When Sc4AlInSe2 in P2/m is calculated with DFT (PBEsol), the unit cell volume is 168.9 Å³, the number of atoms in the cell is 8 and the volume per atom is 21.12 Å³.

We ran HSE06+D3(BJ) on PdPtTe3S in P3m1, trigonal and found that its unit cell volume is 126.4 Å³ and its number of atoms in the cell is 6.

When ordered Zr0.5Ti0.5N in P3m1, trigonal is calculated with DFT (PBEsol), the unit cell volume is 127.0 Å³ and the number of atoms in the cell is 12.

We ran LAK on Ca5B3O9F in Cm, monoclinic and found that its unit-cell volume (36 atoms) is 456.1 Å³.

When TaTi in P4/nmm, tetragonal is calculated with r2SCAN+SOC, the unit-cell volume is 70.44 Å³, the number of atoms in the cell is 4 and the volume per atom is 17.61 Å³.

We ran DFT (r2SCAN) on Sr3P14 in P2_1/c, monoclinic and found that its conventional cell volume is 810.6 Å³, its number of formula units Z is 2 and its volume per atom is 23.84 Å³.

When Ca2Fe2O5 in Pnma is calculated with DFT (PBE), the unit-cell volume is 452.9 Å³, the number of atoms in the cell is 36 and the volume per atom is 12.58 Å³.

When InYF6 in Fm-3m, cubic is calculated with DFT (LDA), the unit cell volume is 585.2 Å³ and the number of atoms in the cell is 32.

When GaSe in Fm-3m, cubic is calculated with DFT (PBEsol), the cell volume V is 160.1 Å³ and the number of atoms in the cell is 8.

We ran rev-vdW-DF2 on HfS2 in P6_3mc, hexagonal and found that its volume of the conventional unit cell is 133.7 Å³ and its number of atoms in the cell is 6.

When ZnLi2GeTe4 in I-4, tetragonal is calculated with hybrid DFT (HSE06), the conventional cell volume is 479.1 Å³ and the number of atoms in the cell is 16.

When Ca2BeN2 in I4/mmm is calculated with DFT (r2SCAN), the unit cell volume (10 atoms) is 145.3 Å³.

When HfBaP2 in R-3m, rhombohedral is calculated with hybrid DFT (HSE06), the unit cell volume (hexagonal axes, 12 atoms) is 294.0 Å³.

When IrRuLaAsP in C222_1, orthorhombic is calculated with DFT (PBEsol), the cell volume (20 atoms) is 362.1 Å³ and the volume per atom is 18.10 Å³.

We ran PBE+U on MnCd2OF4 in Cmcm, orthorhombic and found that its conventional cell volume is 533.8 Å³ and its number of atoms in the cell is 32.

When Al4NbZr in F-43m, cubic is calculated with MS0, the cell volume V (Z = 4) is 399.7 Å³ and the volume per atom is 16.65 Å³.

When RbK2Fe3F9 in P63/mmc is calculated with PBE+U, the unit cell volume (Z = 2) is 462.9 Å³ and the volume per atom is 15.43 Å³.

When GeF3 in P2_1, monoclinic is calculated with DFT (r2SCAN), the volume of the conventional unit cell is 232.3 Å³ and the number of atoms in the cell is 16.

We ran r2SCAN+rVV10 on CrSbTe3 in Pnma, orthorhombic and found that its cell volume V (Z = 4) is 584.8 Å³ and its volume per atom is 29.24 Å³.

We ran DFT (r2SCAN) on YPb2SbO6 in C2/c, monoclinic and found that its volume of the conventional unit cell is 578.4 Å³, its number of atoms in the cell is 40 and its volume per atom is 14.46 Å³.

When ZrSi3O8 in Fmm2, orthorhombic is calculated with CHGNet 0.3.0 (machine-learned potential), the conventional cell volume is 1004 Å³ and the number of atoms in the cell is 48.

When MoZrCN in P3m1, trigonal is calculated with MACE-MPA-0 (machine-learned potential), the volume of the unit cell is 46.60 Å³ and the number of atoms in the cell is 4.

We ran DFT (r2SCAN) on In3SiH3Te3 in Cm and found that its unit cell volume (Z = 2) is 589.2 Å³ and its volume per atom is 29.46 Å³.

We ran SevenNet-0 (machine-learned potential) on Bi5Ba in Immm, orthorhombic (remark: doubtful: it relaxed to a cell whose proportions differ from the given one's by over 8%) and found that its unit cell volume is 440.9 Å³, its number of formula units Z is 2 and its volume per atom is 36.74 Å³.